First-principles data

When Nb2Te3 (C2/m) (at a temperature of 600 K) is calculated with r2SCAN+rVV10, the median group velocity of heat-carrying phonons along the direction of highest thermal conductivity is 1.6 km/s and the median lifetime of phonons carrying heat along the best-conducting direction is 3.9 ps.
When Au5Sb (P-62m) is calculated with DFT-r2SCAN, the Au 5d contribution to N(E_F) in states per eV per Au atom is 0.081, the Sb 5s contribution to N(E_F) in states per eV per Sb atom is 0.034 and the Sb 5p contribution to N(E_F) in states per eV per Sb atom is 0.51.